Calculated properties

According to r2SCAN, La$_{2}$Zn$_{7}$In [P$\bar{4}$m2] has a resistivity at 300 K (a) of 32 μΩ cm and a resistivity at 300 K (c) of 50 μΩ cm.
According to r2SCAN, Sc$_{6}$Pd$_{5}$Ag [Immm] has an interband ε2 (3 eV) of 5.5 and an interband ε2 (5 eV) of 13.
At the r2SCAN level, Pd$_{4}$Au$_{5}$Bi [C2/m] shows a resistivity times mean free path along worst axis of 21.2 ×10⁻¹⁶ Ω m².
According to LDA, Ni$_{7}$Sn [P$\bar{6}$m2] has a density of states within about 0.2 eV of the Fermi level of 1.577 states/eV per atom, a spin polarisation near the Fermi level of -52.68 %, a largest spin moment on one atom of 0.467 μB, a magnetocrystalline anisotropy (positive for an easy axis) of -0.005 meV/atom, a magnetocrystalline anisotropy per volume (positive for an easy axis) of -0.079 MJ/m³ and an orbital moment of the most magnetic element of 0.024 μB.
According to HSE06+D3, TlGaO$_{2}$(OH)$_{2}$ [P2$_{1}$/c] has a net magnetic moment of 0.00 μB/atom.
At the r2SCAN+U+rVV10 shifted to the HSE06 gap level, LiTi2Cl6 [C2/m] shows a refractive index at long wavelengths of 2.21, an electronic permittivity of 4.88, a birefringence at long wavelengths of 0.895, a birefringence at 589 nm of 1.076, an onset of direct absorption at 1 per μm of 1.21 eV and a calculated onset above band gap of 0.00 eV.
According to r2SCAN+rVV10, Rb$_{2}$SeBr$_{2}$Cl$_{4}$ [I4/mmm] has a quadrupole coupling size (Cl) of 41.8 MHz and a highest NQR line (Cl) of 20.9 MHz.
At the r2SCAN + spin-orbit coupling level, half-Heusler VCoSn shows a valence spin splitting of 0.00 meV and a conduction spin splitting of 0.00 meV.
At the HSE06+D3 level, HfCl$_{2}$ [Fmm2] shows a calculated band gap of 1.41 eV.
According to r2SCAN+rVV10, non-crystalline In$_{2}$O$_{3}$-Ga$_{2}$O$_{3}$-SnO$_{2}$-ZnO (molar ratio 23.4:18.4:31.2:27) (remark: a learned potential made the glass) has a harmonic heat capacity (100 K) of 0.181 J/(g K), a harmonic heat capacity (150 K) of 0.263 J/(g K), a harmonic heat capacity (200 K) of 0.326 J/(g K), a harmonic heat capacity (250 K) of 0.373 J/(g K), a harmonic heat capacity (300 K) of 0.408 J/(g K) and a harmonic heat capacity (400 K) of 0.451 J/(g K).
According to r2SCAN, PdAgCuO$_{4}$ [Imma] (under biaxial strain of +0.5% in the (001) plane) has a volume of 11.9 Å³/atom.
At the r2SCAN+rVV10 level, Si2Te [Cmcm] (at 4 GPa) shows a lowest optical phonon at the zone centre (negative if imaginary) of 31.05 cm⁻¹.
At the HSE06 level, CuAu-type CuInSe$_{2}$ shows a calculated band gap of 0.71 eV. Measurements on CuInSe2 (phase not stated) find a band gap of 1.01 eV (77 K, electroreflectance).
According to r2SCAN, FeRh$_{2}$ [P$\bar{3}$m1] has a resistivity times mean free path along worst axis of 17.4 ×10⁻¹⁶ Ω m².
According to r2SCAN, SrCu2SiS3Se [P1] (+1.6% biaxial strain in the (001) plane) has a static dielectric constant of 10.5.
According to PET-OMat-S (machine-learned potential), Sc6AlN7 [I4/mmm] (at 3 GPa) has a volume of 11.0 Å³/atom.
At the HSE06 + spin-orbit coupling level, AgInP$_{2}$Se$_{6}$ [P$\bar{3}$1c] shows a undoped conductivity over relaxation time (a, 900 K) of 0.0017 ×10¹⁸ per Ω m s and a undoped conductivity over relaxation time (c, 900 K) of 0.0011 ×10¹⁸ per Ω m s.
At the r2SCAN level, Ag$_{2}$NbF$_{8}$ [C2/m] shows a mean spins with what they induce (Ag) of 0.50 μB.
According to r2SCAN+U, Na$_{2}$Ni(CO$_{3}$)$_{2}$ [R$\bar{3}$] has a distance to the next valence band of its spin of 0.05 eV.
According to r2SCAN+rVV10 shifted to the HSE06 gap, Cs$_{2}$Ga$_{2}$As$_{2}$O [C2/m] has a refractive index at 589 nm (nearly perpendicular to the bc plane) of 2.50, a refractive index at 589 nm (at 9° from c) of 2.83 and a refractive index at 589 nm (along b) of 3.38.
At the r2SCAN level, a (110) slab of Fe$_{4}$CoSiB$_{2}$ [I4/mcm] shows a surface energy of 2.26 J/m2.
At the r2SCAN+rVV10 level, an Ag(110) contact to GaS monolayer shows a unrelaxed work of separation of 0.509 J/m², a spacing of 2.563 Å and a work function of the contact of 4.147 eV.
According to r2SCAN, Ba3Pd7Al2 [R-3m] has a field gradient Vzz (Al) of -2.76 ×10²¹ V/m², a field gradient's asymmetry (Al) of 0.00, a quadrupole coupling size (Al) of 9.78 MHz and a highest NQR line (Al) of 2.93 MHz.
According to r2SCAN, MnCu2Au6 [C2/m] has a plasma frequency of 5.63 eV, a rms Fermi velocity of 8.28 ×10⁵ m/s, a resistivity times mean free path of 13.6 ×10⁻¹⁶ Ω m², a lowest plasma frequency of 4.53 eV, a highest plasma frequency of 6.19 eV and a resistivity times mean free path along best axis of 11.5 ×10⁻¹⁶ Ω m².
At the r2SCAN+U level, CeAm$_{2}$O$_{4}$ [Pbam] shows an electrons per atom (filled shells, Ce 5d) of 1.2, a band centre from the Fermi level (filled shells, Ce 5d) of -4.98 eV, an electrons per atom (filled shells, Ce 4f) of 1.2, a band centre from the Fermi level (filled shells, Ce 4f) of -0.60 eV, an electrons per atom (filled shells, Am 6d) of 1.1 and a band centre from the Fermi level (filled shells, Am 6d) of -4.66 eV.
At the r2SCAN+rVV10 level, Li2MoBr6 [R-3] shows a barrier to sliding of 1.34 meV/Å² and a barrier to sliding, at the harder gap if there are two of 1.34 meV/Å².
According to r2SCAN, ZnMnPa$_{2}$O$_{8}$ [C2] has a nearest neighbours (Mn–O) of 1.88 Å, a nearest neighbours (Zn–O) of 1.97 Å and a nearest neighbours (Pa–O) of 2.11 Å.
At the r2SCAN+rVV10 level, Ba2YTaO6 [Fm-3m] shows a volume of 15.0 Å³/atom.
According to r2SCAN, RbZn$_{2}$(BO$_{3}$)Br$_{2}$ [R32] (300 K) has a frequency below which heat is carried (50%) of 52 cm-1 and a frequency below which heat is carried (90%) of 160 cm-1.
At the r2SCAN+rVV10 level, C$_{7}$H$_{11}$NO$_{4}$ [P2$_{1}$] shows a nearest neighbours (H–O) of 0.97 Å, a nearest neighbours (C–H) of 1.09 Å, a nearest neighbours (C–O) of 1.24 Å and a nearest neighbours (C–N) of 1.33 Å.
At the r2SCAN+rVV10 with HSE06 band edges level, 3R-WSe$_{2}$ [R3m] shows a p type limit above valence band of -1.63 eV and a n type limit below conduction band of -0.86 eV.
At the r2SCAN level, Ca2CrNi3P4 [P-4m2] shows a site moments (Ca) of 0.03 μB and a site moments (Cr) of 2.69 μB.